First-principles data

Within r²SCAN, SrZn2Sn2 intermetallic (space group I4/mmm) is found to have an imaginary dielectric function ε_2 (interband only) at 0.5 eV of 48, an imaginary dielectric function ε_2 (interband only) at 0.75 eV of 28, an imaginary dielectric function ε_2 (interband only) at 1 eV of 18, an imaginary dielectric function ε_2 (interband only) at 1.25 eV of 21, an imaginary dielectric function ε_2 (interband only) at 1.5 eV of 21 and an imaginary dielectric function ε_2 (interband only) at 2 eV of 19.

Within r²SCAN+rVV10, Pb2SbBr (space group R-3m) is found to have an imaginary dielectric function ε_2 (interband only) at 3 eV of 24 and an imaginary dielectric function ε_2 (interband only) at 5 eV of 3.8.

Within r²SCAN, PrTi2Al20 intermetallic (space group Fd-3m) is found to have an imaginary dielectric function ε_2 (interband only) at 3 eV of 17 and an imaginary dielectric function ε_2 (interband only) at 5 eV of 7.8.

Au2GaBi (space group Pmmn) was studied in r²SCAN, where its imaginary dielectric function ε_2 (interband only) at 3 eV equals 8.5 and its imaginary dielectric function ε_2 (interband only) at 5 eV equals 5.5.

Ti2GaAl3 intermetallic (space group Cmmm) was studied in r²SCAN, where its imaginary dielectric function ε_2 (interband only) at 3 eV equals 13 and its imaginary dielectric function ε_2 (interband only) at 5 eV equals 18.

Within r²SCAN, Hf2Zr intermetallic (space group I4/mmm) is found to have an imaginary dielectric function ε_2 (interband only) at 0.5 eV of 31, an imaginary dielectric function ε_2 (interband only) at 0.75 eV of 25, an imaginary dielectric function ε_2 (interband only) at 1 eV of 31, an imaginary dielectric function ε_2 (interband only) at 1.25 eV of 29, an imaginary dielectric function ε_2 (interband only) at 1.5 eV of 23 and an imaginary dielectric function ε_2 (interband only) at 2 eV of 14.

Within r²SCAN, Co2Al3Si (cobalt aluminum silicide) (space group Fd-3m) is found to have an imaginary dielectric function ε_2 (interband only) at 3 eV of 12 and an imaginary dielectric function ε_2 (interband only) at 5 eV of 15.

Within r²SCAN+U, CeO (space group Fm-3m) is found to have an imaginary dielectric function ε_2 (interband only) at 3 eV of 3.3 and an imaginary dielectric function ε_2 (interband only) at 5 eV of 0.56.